First-principles data

Crystal	Space group	Case	Method	Result
silver zirconium sulfide (AgZr2S4)	No. 227	-	r2SCAN meta-GGA	Re(ε) at 633 nm 8.8; imaginary part of the dielectric constant at a wavelength of 633 nm 1.2
Sc6ON2	No. 12	-	r2SCAN meta-GGA	ΔE_f -1.6 eV/atom
strontium lanthanum fluoride (SrLa5F17)	No. 1	-	HSE06 hybrid DFT	calculated band gap 8.9 eV
lanthanum phosphide (LaP5)	No. 11	holes	HSE06 + SOC	S (300 K, doping 1e+18 cm⁻³) 484 uV/K; S (300 K, doping 1e+19 cm⁻³) 291 uV/K; S (300 K, doping 1e+20 cm⁻³) 132 uV/K; S (300 K, doping 1e+21 cm⁻³) 35 uV/K